Simulation summary

## K$_{3}$NaFeCl$_{6}$ [C2/c]
r²SCAN+U+rVV10 results
formation energy: -1.96 eV per atom

## Zn$_{3}$In [R$\bar{3}$m]
HSE06 results
remark: doubtful: it includes the strain energy of another functional's geometry
formation energy: 0.11 eV per atom

## Ca3Au [Pnma]
r²SCAN results
formation energy: -0.50 eV per atom

## Li2AmN2 [P-3m1]
r²SCAN results
formation energy: -0.89 eV per atom

## C$_{8}$H$_{7}$N$_{3}$ [P2$_{1}$/c]
r²SCAN+rVV10 results
formation energy: -0.03 eV per atom

## CsLiSe [P4/nmm]
r²SCAN+rVV10 results
formation energy: -1.41 eV per atom

## Ti2AgH2 [I4/mmm]
r²SCAN results
formation energy: -0.26 eV per atom

## D022 TaAl$_{3}$
PBEsol results
formation energy: -0.32 eV per atom
observed: formation enthalpy = -95.3 kJ/mol (298 K, Knudsen effusion mass spectrometry)

## Pd$_{3}$CuAu$_{2}$In$_{6}$ [R$\bar{3}$]
TM results
formation energy: -0.23 eV per atom

## La$_{2}$Rh$_{4}$Ge$_{3}$Sb [P$\bar{4}$m2]
r²SCAN results
formation energy: -0.92 eV per atom

## Na2Tl2P2Se6 [C2/m]
r²SCAN+rVV10 results
formation energy: -0.55 eV per atom

## Zr$_{5}$BN$_{4}$ [I4/m]
r²SCAN results
formation energy: -1.72 eV per atom

## Ba2Au2P [C2/m]
r²SCAN+rVV10 results
formation energy: -0.89 eV per atom

## Zn$_{2}$CdS$_{3}$ [Cmc2$_{1}$]
PBEsol results
formation energy: -0.76 eV per atom

## Ge$_{0.733}$Ru$_{0.267}$Te [R3m], randomly mixed alloy
r²SCAN+rVV10 results
remark: The cell didn't keep the structure that is given, since its atoms moved up to 1.8 Å from their sites and it was strained by 5%, so its values are those of a distorted form
formation energy: 0.06 eV per atom

## PtSc$_{6}$O$_{12}$ [R$\bar{3}$]
r²SCAN results
formation energy: -3.09 eV per atom

## Ag5Cu [P4/mmm]
PET-OMat-S (machine-learned potential) results
formation energy: 0.04 eV per atom

## ordered FeGa$_{1.5}$Al$_{2.5}$ [P4/nmm]
r²SCAN results
formation energy: -0.08 eV per atom

## Ba$_{2}$NbF$_{8}$ [Cm]
r²SCAN results
formation energy: -3.80 eV per atom

## Sn3SSeTe [No. 8]
PBEsol results
formation energy: -0.39 eV per atom

## ZrSnTe [P4/nmm]
r²SCAN results
formation energy: -0.78 eV per atom

## AuSbTe$_{3}$ [R3m]
r²SCAN+D4 results
formation energy: -0.04 eV per atom

## V$_{4}$O$_{7}$ [P$\bar{1}$]
r²SCAN+rVV10 results
formation energy: -2.73 eV per atom
observed: formation enthalpy = -635 kcal/mol, or -2.5 eV/atom (298 K)

## At$_{3}$Cl$_{2}$ [P1]
r²SCAN+rVV10 results
formation energy: -0.22 eV per atom

## Mn2Pd [Cmmm]
r²SCAN results
formation energy: -0.33 eV per atom

## W3S2Te4 [P3m1]
GAM results
remark: doubtful: it includes the strain energy of another functional's geometry
formation energy: 0.14 eV per atom

## Mg2MnCr3S8 [R-3m]
r²SCAN results
formation energy: -1.20 eV per atom

## Co$_{4}$AgCu [Amm2]
HSE06 results
formation energy: 0.05 eV per atom

## La2ZnO4 [Pnma]
r²SCAN results
formation energy: -3.06 eV per atom

## HfNiCuAl [P63mc]
r²SCAN results
formation energy: -0.51 eV per atom

## CaLa2Au3 [P4/mmm]
r²SCAN results
formation energy: -0.83 eV per atom

## CeS$_{2}$Cl$_{2}$ [C2/m]
r²SCAN+rVV10 results
formation energy: -1.81 eV per atom